Compound; Theory; Result
niobium nitride (100) (Fm-3m)/RbLaS2(10-14) (R-3m) stack; r2SCAN+rVV10; "shortest nearest-neighbor distance across the interface 2.71 Å; dipole potential step across the interface 0.40 eV"
zirconia(001) (P4_2/nmc)/magnesium aluminate (100) (Fd-3m) stack; r2SCAN+rVV10; shortest nearest-neighbor distance across the interface 1.81 Å
titanium hydride (112) (I4/mmm)/gadolinium gallium garnet (110) (Ia-3d) stack; r2SCAN+rVV10; "shortest nearest-neighbor distance across the interface 1.74 Å; dipole potential step across the interface 0.35 eV"
P21/c Pt5Se4(001) on R-3c AlF3(10-14); r2SCAN+rVV10; "shortest nearest-neighbor distance across the interface 2.28 Å; dipole potential step across the interface -2.30 eV"
titanium diantimonide (110) (I4/mcm)/barium trisulfide (001) (P-42_1m) stack; r2SCAN+rVV10; "shortest nearest-neighbor distance across the interface 2.30 Å; dipole potential step across the interface -0.36 eV"
Fd-3m LuIr2(111) on R3m InSe(0001); r2SCAN+rVV10; "shortest nearest-neighbor distance across the interface 2.42 Å; dipole potential step across the interface -1.08 eV"
Fm-3m Th(100) on Cmcm Ta3N5(001); r2SCAN+rVV10; "shortest nearest-neighbor distance across the interface 2.27 Å; dipole potential step across the interface 0.490 eV"
copper(111) (Fm-3m)/lithium arsenide (10-10) (P6_3/mmc) stack, coincidence cell 2; r2SCAN+rVV10; "shortest nearest-neighbor distance across the interface 2.36 Å; dipole potential step across the interface 2.50 eV"
palladium(100) (Fm-3m)/TiPtSn(100) (F-43m) stack; r2SCAN+rVV10; "shortest nearest-neighbor distance across the interface 2.59 Å; dipole potential step across the interface 0.71 eV"
tin(100) (I4_1/amd)/Bi2GeTe4(0001) (R-3m) stack; r2SCAN+rVV10; shortest nearest-neighbor distance across the interface 3.31 Å
Nb3Si2(110) (P4/mbm)/InGaAs2(112) (P-4m2) [zincblende (110)] stack; r2SCAN+rVV10; "shortest nearest-neighbor distance across the interface 2.34 Å; dipole potential step across the interface 0.25 eV"
neodymium monoselenide (100) (Fm-3m)/barium metaplumbate (100) (Imma) stack; r2SCAN+rVV10; "shortest nearest-neighbor distance across the interface 2.06 Å; dipole potential step across the interface -2.62 eV"